Task: estimate the r2SCAN result for Al on Zr's site next to Si on Hf's site in HfZrO4 [Pc] (an ordered alloy) (remark: some electrons of Al_Zr–Si_Hf(-2) may be the host's own).
Answer: (-1/-2) level relative to the valence band maximum 4.37 eV

Q: What does r2SCAN with HSE06 band edges give for a Tb atom occupying a Ca lattice site in orthorhombic CaS4Sc2 [Pnma, #62] (remark: 4f levels left out)?
A: The (+1/0) level relative to the valence band maximum is 2.24 eV and the (+1/0) level's depth below the conduction band minimum is 0.02 eV.

Q: What does DD-RSH-CAM give for an In atom occupying a Zn lattice site in tetragonal AgAlTe4Zn2 [I-42m, #121]?
A: The (+1/-1) level relative to the valence band maximum is 1.91 eV and the (+1/-1) level's depth below the conduction band minimum is 0.60 eV.

Q: What does HSE06 give for an O-site vacancy in monoclinic GeO6Ta2 [Cc, #9] (Wyckoff site 4a, x = 0.42, y = 0.42, z = 0.08)?
A: The (+2/+1) level relative to the valence band maximum is 2.29 eV, the (+2/+1) level's depth below the conduction band minimum is 1.01 eV, the (+1/0) level relative to the valence band maximum is 2.33 eV and the (+1/0) level's depth below the conduction band minimum is 0.97 eV.

Q: What does HSE06 give for a C atom occupying a Sb lattice site in orthorhombic Al4InSb5 [Imm2, #44] (Wyckoff 4d, x = 0, y = 0.3, z = 0.25)?
A: The (0/-1) level relative to the valence band maximum is 0.03 eV and the (0/-1) level's depth below the conduction band minimum is 1.57 eV.

Q: What does r2SCAN with HSE06 band edges give for a Cd-site vacancy in monoclinic CdS3Zn2 [Cc, #9]?
A: The (+2/0) level relative to the valence band maximum is 0.54 eV, the (+2/0) level's depth below the conduction band minimum is 2.28 eV, the (-1/-2) level relative to the valence band maximum is 1.26 eV and the (-1/-2) level's depth below the conduction band minimum is 1.56 eV.

Task: estimate the HSE06 result for a Co atom occupying a Ga lattice site in chalcopyrite silver gallium disulfide [I-42d, #122].
Answer: (0/-1) level relative to the valence band maximum 0.31 eV and (0/-1) level's depth below the conduction band minimum 1.94 eV

Task: estimate the r2SCAN result for a N-site vacancy in amorphous Al50N50 (⟨…⟩ over sites) (remark: the same calculation in HSE06 failed its lab check in oxides; a learned potential made the glass).
Answer: (+3/+2) level relative to the valence band maximum 0.56 eV, (+2/+1) level relative to the valence band maximum 0.50 eV, (+1/0) level relative to the valence band maximum 2.25 eV, (0/-1) level relative to the valence band maximum 2.16 eV, (+3/+1) level relative to the valence band maximum 0.53 eV and (+1/-1) level relative to the valence band maximum 2.20 eV

Task: estimate the r2SCAN with HSE06 band edges result for a Si atom occupying a N lattice site in beta-tricalcium dinitride.
Answer: (0/-1) level relative to the valence band maximum 1.19 eV and (0/-1) level's depth below the conduction band minimum 0.53 eV